DFT results

orthorhombic LuCo<sub>2</sub>In (Pmma) | PBEsol+DMFT | Sommerfeld constant: 55.64 mJ/(mol K²)
monoclinic Sr<sub>3</sub>La<sub>2</sub>As<sub>4</sub> (C2/m) | PET-MAD, harmonic, at constant volume, on a structure that the potential relaxed and DFT didn't | harmonic phonon heat capacity at 298 K calculated with a machine-learned potential: 217.8 J/(mol K)